Computed values

| compound | space group | system | method | maximum first-shell Ni–neighbour separation r_max [angstrom] | strain component in the direction normal to (001) [%] |
|---|---|---|---|---|---|
| Ni5Cu2Au2 | Immm | -2% biaxial strain parallel to (001) | PBEsol | 2.754 | 2.230 |